First-principles data

Remeika phase Ir<sub>4</sub>Sn<sub>13</sub>Sr<sub>3</sub> | DFT (r2SCAN) | Sr-4d N(E<sub>F</sub>) per eV per Sr atom: 0.32 | Ir-5d N(E<sub>F</sub>) per eV per Ir atom: 0.35 | Sn-5s N(E<sub>F</sub>) per eV per Sn atom: 0.080 | Sn-5p N(E<sub>F</sub>) per eV per Sn atom: 0.45
Mn<sub>2</sub>NbTi<sub>6</sub> [C2/m] | DFT (r2SCAN) | Ti-3d N(E<sub>F</sub>) per eV per Ti atom: 1.08 | Nb-4d N(E<sub>F</sub>) per eV per Nb atom: 0.85 | Mn-3d N(E<sub>F</sub>) per eV per Mn atom: 0.40